Calculated properties

With hybrid DFT (HSE06), we obtain for tetragonal Pt2Pu2Sn in P4/mbm, tetragonal a unit cell volume of 231.1 Å³ and a number of atoms in the cell of 10.

Calculations on GaBr3 in P21/c with r2SCAN0 yield a unit cell volume (Z = 4) of 558.6 Å³.

Calculations on VRu2MoN4 in P-3m1 with SevenNet-0 (machine-learned potential) yield a unit cell volume of 74.42 Å³ and a number of formula units Z of 1.

Calculations on tetragonal ordered Cd0.25Zn0.75Se in P-4m2, tetragonal with Stillinger-Weber (force field) yield a unit cell volume of 191.5 Å³ and a number of atoms in the cell of 8.

With MS1, we obtain for orthorhombic AlAs2Ga in Pmc21, orthorhombic a unit cell volume of 184.7 Å³ and a number of formula units Z of 2.

Calculations on tetragonal Au4RuSc5 in P4/mmm, tetragonal with DFT (PBEsol) yield a unit cell volume (10 atoms) of 182.7 Å³.

Calculations on orthorhombic O5Sr3Zr in Pnma, orthorhombic with DFT (r2SCAN) yield a unit cell volume of 582.5 Å³ and a number of atoms in the cell of 36.

Calculations on cubic AsNi6O12Sb in F-43m, cubic with PBE+U yield a unit cell volume of 864.0 Å³, a number of formula units Z of 4 and a volume per atom of 10.80 Å³.

Calculations on monoclinic AuCuNi6 in P2/m, monoclinic with PET-OMat-S (machine-learned potential) yield a unit cell volume (8 atoms) of 94.98 Å³.

With DFT (r2SCAN), we obtain for Co2Ni2Zn in I4/mmm a unit cell volume of 110.5 Å³, a number of formula units Z of 2 and a volume per atom of 11.05 Å³.

Calculations on rhombohedral Cd3HgS2Se2 in R3m, rhombohedral with HISS yield a unit cell volume (hexagonal axes) of 643.6 Å³, a number of atoms in the cell of 24 and a volume per atom of 26.82 Å³.

Calculations on tetragonal Rh2SrZn2 in I4/mmm, tetragonal with DFT (r2SCAN) yield a unit cell volume of 189.2 Å³ and a number of formula units Z of 2.

With HSE06+D3, we obtain for hexagonal Br2CeO in P63/mmc, hexagonal a unit cell volume (Z = 2) of 178.3 Å³.

With hybrid DFT (HSE06), we obtain for Rb2KScF6 in P21/c a unit cell volume of 374.4 Å³ and a number of atoms in the cell of 20.

Calculations on trigonal FeIr3Mn2Ni6 in P-3m1, trigonal with DFT (r2SCAN) yield a unit cell volume (12 atoms) of 146.6 Å³.

With DFT (r2SCAN), we obtain for FeNiIr2 in I-4m2 a unit cell volume (8 atoms) of 103.0 Å³.